First-principles data

At the r²SCAN level, hcp Sc (P63/mmc) shows a convex hull distance ΔE_hull of 0.0 meV/atom, an atomisation energy per atom of 4.03 eV atom⁻¹, a density of states at the Fermi energy of 0.84 per eV per atom, a bare linear specific-heat coefficient γb of 1.98 mJ/(mol K²) and a density ρ of 2.99 g cm⁻³. Experimentally, it has a cohesive energy of 379.1 kJ/mol (sublimation enthalpy to monatomic gas at 298 K), a Sommerfeld coefficient of 10.7 mJ/(mol K²) (low-temperature calorimetry) and a density of 3 g/cm³ (298 K).